First-principles data

orthorhombic ZrTiTe₃ [Cmc2₁, no. 36] / r2SCAN+rVV10 / electrons per atom (filled shells, Zr 4d) 3.0 / band centre from the Fermi level (filled shells, Zr 4d) -2.77 eV / electrons per atom (filled shells, Ti 3d) 2.9 / band centre from the Fermi level (filled shells, Ti 3d) -1.72 eV / electrons per atom (filled shells, Te 5s) 1.8 / band centre from the Fermi level (filled shells, Te 5s) -11.43 eV